Simulation summary

According to r2SCAN+U, rhombohedral Sr2FeTiO6 [R-3m] has a volume of the conventional unit cell (hexagonal axes) of 705.0 Å³ and a number of formula units Z of 6.
At the r2SCAN meta-GGA level, G-La2Si2O7 shows a volume of the conventional unit cell (Z = 4) of 631.4 Å³.
According to r2SCAN meta-GGA, Mo3AlGe3Si2 [P1] has a volume of the conventional unit cell (Z = 1) of 129.6 Å³.
According to GGA-PBE, cubic LiCu2Si [Fm-3m] has a volume of the conventional unit cell (Z = 4) of 191.2 Å³.
At the GGA-PBEsol level, Cr3Ir4 [I4/mmm] shows a volume of the conventional unit cell of 181.8 Å³ and a number of formula units Z of 2.
At the r2SCAN meta-GGA level, Ge3Si [Pmma] shows a volume of the conventional unit cell of 1770 Å³, a number of atoms in the cell of 80 and a volume per atom of 22.12 Å³.
According to MACE-MPA-0 (machine-learned potential), cubic Mg6PbO8 [Fm-3m] has a volume of the conventional unit cell of 663.2 Å³ and a number of formula units Z of 4.
At the r2SCAN meta-GGA level, trigonal Y3Ag2Ga [P-3m1] shows a volume of the conventional unit cell (6 atoms) of 141.4 Å³.
According to r2SCAN0, eta-AuSn4 [Ccce] has a volume of the conventional unit cell (Z = 4) of 499.2 Å³ and a volume per atom of 24.96 Å³.
At the rev-vdW-DF2 level, trigonal WMoSe2Te2 [P3m1] shows a volume of the conventional unit cell of 137.5 Å³, a number of formula units Z of 1 and a volume per atom of 22.91 Å³.
According to r2SCAN meta-GGA, tetragonal RhIrAl2 [P4/mmm] has a volume of the conventional unit cell (Z = 1) of 53.24 Å³.
At the BLYP level, AlB2-type VB2 shows a volume of the conventional unit cell of 24.69 Å³ and a number of atoms in the cell of 3.
At the optB86b-vdW level, CsGeB3O7 [Pna21] shows a volume of the conventional unit cell (Z = 4) of 654.2 Å³.
At the r2SCAN meta-GGA level, MnPd6Zn [P4/mmm] shows a volume of the conventional unit cell (8 atoms) of 117.3 Å³ and a volume per atom of 14.66 Å³.
At the GGA-PBE level, orthorhombic IrRh2Al3 [Cmmm] shows a volume of the conventional unit cell (Z = 2) of 163.0 Å³.
At the r2SCAN meta-GGA level, tetragonal Sc3Si2 [P4/mbm] shows a volume of the conventional unit cell of 193.9 Å³ and a number of formula units Z of 2.